Computed values

compound; symmetry; case; functional; remark; energy of formation for net charge +1 with the electron chemical potential at the VBM [eV]
RbLuO2; R-3m, rhombohedral; Lu interstitial, defect formation energy minimized over growth conditions; r2SCAN with HSE06 band edges; further charges may be stable; 4.85